1. hexagonal LiO (space group P63/mmc), at 6 gigapascals: PBEsol frequency of the lowest Γ-point optical mode (negative values denote imaginary frequencies) 152.9 cm-1, mean phonon thermal conductivity κ_ph at a temperature of 300 K 10.10 W m⁻¹ K⁻¹, 300 K lattice thermal conductivity (LTC) transverse to the c axis 11.38 W m⁻¹ K⁻¹, lattice thermal conductivity in the c direction at 300 K 7.546 W m⁻¹ K⁻¹, isotropic average of the lattice thermal conductivity tensor at 300 K in the absence of isotopic disorder 10.22 W m⁻¹ K⁻¹
2. trigonal ordered InGe0.5Si0.5O3 (space group P312): HSE06 volume per atom 14.0 A^3/atom
3. orthorhombic PtPdGe2 (space group Pmc21), under uniaxial strain of +2% in the [001] direction: PBEsol cell parameter a 3.604 angstrom, b 6.111 angstrom, cell length c 5.842 angstrom, calculated density 11.53 g/cc, ⟨d_NN⟩ 2.496 angstrom, shortest Pt–neighbor distance in the first coordination shell 2.484 angstrom
4. tetragonal ordered Hg0.5Zn0.5Cl2 (space group P-42c): HSE06+D3 calculated smallest direct gap 3.93 eV, calculated density 4.30 g/cc